{"formula": "intermetallic Ta2Pb", "sg": "I4/mmm, tetragonal", "case": "-3.6% biaxial strain in the (110) plane, other dimensions held", "xc": "MACE-MPA-0 (machine-learned potential)", "strain energy [meV atom⁻¹]": 83.93, "half-trace of the in-plane stress tensor (compression negative) [GPa]": -21.73}
{"formula": "VPd3", "sg": "Pm-3m", "case": "+2.25% uniaxial strain along [111], other dimensions held", "xc": "HISS", "remark": "not the ground state; doubtful", "strain energy [meV atom⁻¹]": 5.637, "uniaxial stress (tension positive) [GPa]": 5.005}
{"formula": "BGaP2", "sg": "R3m, rhombohedral", "case": "+2% biaxial strain in the (0001) plane", "xc": "optPBE-vdW", "strain energy [meV atom⁻¹]": 8.669, "half-trace of the in-plane stress tensor (compression negative) [GPa]": 4.147}
{"formula": "dimagnesium titanate (Mg2TiO4)", "sg": "P-3m1, trigonal", "case": "+3% shear strain between [1-100] and [0001]", "xc": "MACE-MPA-0 (machine-learned potential)", "strain energy [meV atom⁻¹]": 1.200, "τ [GPa]": 1.115}
{"formula": "Al2NP", "sg": "P3m1, trigonal", "case": "+1.6% biaxial strain in the (11-20) plane, other dimensions held", "xc": "DFT (PBEsol)", "strain energy [meV atom⁻¹]": 6.470, "half-trace of the in-plane stress tensor (compression negative) [GPa]": 4.299}
{"formula": "α-mercury(II) sulfide", "case": "+1.5% shear strain between [0001] and [1-100]", "xc": "DFT-LDA", "strain energy [meV atom⁻¹]": 0.495, "τ [GPa]": 0.505}
{"formula": "C10H10F6ClN2P", "sg": "C2/m", "case": "+1.5% shear strain between [100] and [010]", "xc": "r²SCAN+D3(BJ)", "strain energy [meV atom⁻¹]": 0.009, "τ [GPa]": 0.019}
{"formula": "intermetallic LuAu2", "sg": "P6/mmm, hexagonal", "case": "+3.6% uniaxial strain along [0001]", "xc": "OFR2", "remark": "doubtful", "strain energy [meV atom⁻¹]": 6.921}
{"formula": "tungstia (WO3)", "sg": "P21/c, monoclinic", "case": "+2.4% shear strain between [001] and [010]", "xc": "r2SCAN meta-GGA", "strain energy [meV atom⁻¹]": 1.273, "τ [GPa]": 1.226}
{"formula": "tetragonal hafnium(IV) oxide", "case": "+3.6% shear strain between [001] and [110]", "xc": "DFT (PBEsol)", "strain energy [meV atom⁻¹]": 1.474, "τ [GPa]": 1.199}
{"formula": "Cd3Zn2Te5", "sg": "Cm", "case": "+1.6% biaxial strain in the (100) plane", "xc": "bond-order (force field)", "strain energy [meV atom⁻¹]": 3.690, "half-trace of the in-plane stress tensor (compression negative) [GPa]": 1.170}
{"formula": "MgZnSe2 (magnesium zinc selenide)", "sg": "R-3m, rhombohedral", "case": "-1.2% biaxial strain in the (10-10) plane", "xc": "DFT (PBEsol)", "strain energy [meV atom⁻¹]": 2.716, "half-trace of the in-plane stress tensor (compression negative) [GPa]": -1.694}